DFT results

[r2SCAN+rVV10] tetragonal tin(100) deposited on cubic calcium fluoride (111): shortest distance across = 2.94 Å, interface dipole = 0.37 eV
[r2SCAN] CsNa4Cu3F12 (space group Im-3, cubic): states at the Fermi level = 0.76 per eV per atom
[r2SCAN] Ra5Al5Pb (space group P-6m2): unscreened plasma energy of free electrons = 1.85 eV, least unscreened plasma energy over polarisations = 1.54 eV, lowest plasmon = 9.25 eV, sunlight absorbed by an opaque piece = 47 %, daylight through a 10 nm film = 23 %, width of hyperbolic range = 0.00 eV
[r2SCAN + SOC] NbCo4Ru (space group F-43m): orbital moments (spins along a, Nb) = -0.010 μB, orbital moments (spins along a, Co) = 0.065 μB, orbital moments (spins along a, Ru) = 0.029 μB
[r2SCAN] Ca2FeN2 (space group C2/m, monoclinic): elastic constant (C11) = 145 GPa, elastic constant (C12) = 46.1 GPa, elastic constant (C13) = 28.7 GPa, elastic constant (C22) = 183 GPa, elastic constant (C23) = 50.3 GPa, elastic constant (C33) = 168 GPa
[WC] Mg4ZnSiAl4 (space group Pmmm, orthorhombic), SL with (m, n) = (1, 1) (remark: doubtful: it includes the strain energy of another functional's geometry): formation energy = 0.03 eV/atom
[PET-OMat-S (machine-learned potential)] VC (space group Cmcm, orthorhombic): lowest optical phonon at the zone centre (negative if imaginary) = -404.6 cm⁻¹
[HSEsol] Mg8Hg23BeS32 (space group P-42m, tetragonal): computed band gap = 1.38 eV
[r2SCAN+rVV10] amorphous Ge40In17Te43 (remark: a learned potential made the glass): harmonic heat capacity (500 K) = 0.238 J/(g K), harmonic heat capacity (600 K) = 0.239 J/(g K)
[r2SCAN] Y2IrPt3Si4 (space group P-4m2): unscreened plasma energy of free electrons = 4.55 eV, least unscreened plasma energy over polarisations = 3.95 eV, lowest plasmon = 18.58 eV, sunlight absorbed by an opaque piece = 48 %, daylight through a 10 nm film = 34 %, width of hyperbolic range = 0.00 eV
[r2SCAN+rVV10] cubic HoRh(111) deposited on hexagonal tungsten disulfide (0001) (remark: this method failed a lab check: work of separation): work of separation = 1.24 J/m²
[r2SCAN] V3S (space group I-42m, tetragonal): plasma energy = 2.0 eV, root mean square Fermi speed = 0.15 ×10⁶ m/s, coupling weighted logarithmic mean phonon energy = 24 meV, coupling weighted root mean square phonon energy = 28 meV, lambda times mean square phonon energy = 480 meV², phonon energy below which half of lambda lies = 25 meV